Fm-3m BaF2(110)/Pm-3m Mg3NF3(100) junction by r²SCAN+rVV10 → ideal work of separation (W_sep) 1.16 J m⁻², closest atomic contact across the interface 1.99 Å, interface dipole potential step ΔV -1.01 eV
cubic MnCo7 (space group Fm-3m) by GGA-PBEsol → calculated energy gap 0.00 eV
monoclinic Ba3Ge4P6 (space group P2_1/m) by r²SCAN+rVV10 → volume per atom 25.2 Å³/atom
NdOCl (space group P4/nmm), interstitial Nd, in the growth that favours it most by r²SCAN with HSE06 band edges → formation energy with the Fermi level at midgap 3.41 eV